Calculated properties

Calculations on Y6CuZn5 (Immm) with r2SCAN yield an interband ε_2 at 0.5 eV of 25, an interband ε_2 at 0.75 eV of 15, an interband ε_2 at 1 eV of 15, an interband ε_2 at 1.25 eV of 16, an interband ε_2 at 1.5 eV of 17 and an interband ε_2 at 2 eV of 16.

With r2SCAN, we obtain for Sr3Ag3In8 (Immm) an interband ε_2 at 3 eV of 12 and an interband ε_2 at 5 eV of 3.9.